Simulation summary

Calculations on C₂OTi₄ (C2/m) with r²SCAN yield a volume of 11.3 Å³ per atom. With r²SCAN+D3(BJ), we obtain for MoSTe (Cm) (-3% axial strain in the [010] direction) a longest distance from Mo to its first shell of neighbours of 2.736 Å and a mean transverse strain of 0.628 %. Calculations on Si₅Sr₃ (P6̄2m) with PET-OMAD-S (machine-learned potential) yield a formation energy of -0.44 eV per atom. With r²SCAN, we obtain for HN₂P (P2₁2₁2₁) an elastic constant (C44) of 78.5 GPa, an elastic constant (C55) of 83.7 GPa and an elastic constant (C66) of 55.9 GPa. Calculations on the zirconium self-interstitial (Zrᵢ) in O₈SiZr₃ (I4̄2m) with HSE06 (remark: further charges may be stable) yield a transition level above valence band (+5/+4) of 0.11 eV, a transition level below conduction band (+5/+4) of 5.55 eV, a transition level above valence band (+4/+2) of 3.47 eV, a transition level below conduction band (+4/+2) of 2.18 eV, a transition level above valence band (+2/+1) of 4.82 eV and a transition level below conduction band (+2/+1) of 0.83 eV. With r²SCAN, we obtain for Au₅Cu₆Ga (Cmmm) an electrons per atom (filled shells, Ga 4p) of 2.7 and a band centre from the Fermi level (filled shells, Ga 4p) of -4.20 eV. With PET-OMat-S (machine-learned potential), we obtain for Ag₈Au₂InSn (Cm) a bulk modulus of 80 GPa. With r²SCAN+rVV10, we obtain for a (010)-oriented CdClO₃V surface (Pnma) (against: InP) (remark: about 0.3 eV more on a face of like energy) a surface semilocal ionisation energy of 7.87 eV and a surface semilocal electron affinity of 4.93 eV.